Interstitial carbon (C_{i}) in Fe2CoSn3 [#65] was studied in r2SCAN meta-GGA, where its binding energy Eb of one inserted C atom equals -3.00 eV, its volume occupied by a single inserted C atom equals 12.1 Å^3 and its change in total cell magnetisation on addition of one carbon atom equals -3.52 μB.